First-principles data

* Rb4CuAlTe4 [I222]: r2SCAN with spin-orbit coupling r²SCAN band gap including spin–orbit coupling 2.11 eV
* RbK2Au3Sb2 [R-3m]: r2SCAN with spin-orbit coupling r²SCAN band gap including spin–orbit coupling 0.90 eV